First-principles data

Hg3PbF8 (Pm-3m)
functional: PBEsol
remark: doubtful: the cell and its end members may not have kept one structure
mixing enthalpy with respect to Fm-3m PbF2 and Fm-3m HgF2: -10.17 meV atom⁻¹